DFT results

N12-SX predicts that the (010) surface of LaAs2 (P21/c) (13.7 Å film) has a calculated energy gap of 0.00 eV.

r2SCAN+rVV10 gives BiPbCa₄F (Cmcm, no. 63) a Pb 6s orbital occupancy per atom of 1.7, a mean energy of the filled lead 6s states measured from the valence band edge of -8.05 eV, a Pb 6p orbital occupancy per atom of 4.6, a mean energy of the filled lead 6p states measured from the valence band edge of -1.09 eV, a Bi 6s orbital occupancy per atom of 1.8 and a mean energy of the filled bismuth 6s states measured from the valence band edge of -10.71 eV.

r2SCAN+rVV10 predicts that C₁₃H₁₀CdFNO₅ (P1̄, no. 2) has a volume of 10.2 Å³/atom.

HSE06+D3 predicts that iron(II) sulfate (Pnma, no. 62) (remark: D3 may have made this false) has a calculated smallest direct band-gap energy Eg,dir of 4.01 eV.

DFT-r2SCAN gives In7V8ReO32 (C2/m) (remark: the magnetic order is undecided) a net magnetization of 0.04 μB per atom.

r2SCAN with spin–orbit coupling predicts that K2SCl6 (Fm-3m) has an energy separation of the spin-split valence bands of 0.00 meV, an α (VB spin splitting) of 0.00 eV Å, a CB spin splitting of 0.00 meV and a conduction-band spin-splitting constant α of 0.00 eV Å.

r2SCAN+rVV10 gives La6SiAs2Se3 (C2/m) a plasma frequency ωp of 3.52 eV, a Fermi velocity vF (rms) of 6.58 ×10⁵ m/s, an electrical resistivity times electron MFP of 26.7 ×10⁻¹⁶ Ω m², a lowest plasma frequency ωp of 3.45 eV, a maximum plasma energy ħω_p of 3.59 eV and a resistivity–mean free path product along the best axis of 25.6 ×10⁻¹⁶ Ω m².

DFT-r2SCAN gives Rh₂Se₃O₉ (P6₃/m, no. 176) a high-frequency dielectric constant of 5.39, a phonon contribution to the static permittivity of 2.93, an index of refraction (n) of 2.32, a double refraction of 0.391, a sub-gap reflectivity R of 0.158 and an electronic polarizability αe of 28.3 Å³ per formula unit.

HSE06 with spin–orbit coupling predicts that n-type carriers in arsenic selenide (C2/m, no. 12) has a thermoelectric power at 300 K and a carrier density of 1e+18 cm⁻³ of -417 μV/K, a thermoelectric power at 300 K and a carrier density of 1e+19 cm⁻³ of -221 μV/K, a thermoelectric power at 300 K and a carrier density of 1e+20 cm⁻³ of -61 μV/K and a thermoelectric power at 300 K and a carrier density of 1e+21 cm⁻³ of -33 μV/K.

DFT-r2SCAN predicts that the (110) surface of Ca5Ag4Zn (P4/mmm) (ending in Ca5Ag4Zn over Ca5Ag4Zn) has an azimuthally averaged tensile surface stress of 0.5 N/m.

DFT-r2SCAN predicts that RhGa2Sn (Cmcm) has a Rh 4d orbital occupancy per atom of 8.4, a band center ε_4d − EF of occupied Rh states of -3.09 eV, a Ga 4s orbital occupancy per atom of 1.1, a band center ε_4s − EF of occupied Ga states of -6.52 eV, a Ga 4p orbital occupancy per atom of 2.1 and a band center ε_4p − EF of occupied Ga states of -4.05 eV.

DFT-HSE06 predicts that potassium dioxide (Immm, no. 71) has a highest O on-site moment magnitude within atom-centered spheres of 0.32 Bohr magnetons.

DFT-r2SCAN gives V2FePt8 (C2/m) a magnitude of ms(V) with SOC of 1.11 Bohr magnetons, a magnitude of ms(Fe) with SOC of 3.46 Bohr magnetons and a net spin moment μS from a spin-orbit calculation of 1.90 μB per formula unit.

HSE06 with spin–orbit coupling predicts that holes in SnPO3F (P21/c) has a highest power factor normalised by the relaxation time at 600 K of 21 ×10¹⁰ W/(m K² s) and a highest power factor normalised by the relaxation time at 900 K of 30 ×10¹⁰ W/(m K² s).

PET-OMat-S (machine-learned potential) gives Ga₅RhSc (P4/mmm, no. 123) a lowest optical-branch frequency at the BZ center (negative for an imaginary mode) of 86.68 1/cm.

DFT-HSE06 predicts that Mo substituting for Ti in TiTa2NiSi4 (Pmm2) (1 in 4) has a N(E) within ~0.4 eV of EF of 0.392 states/eV per atom.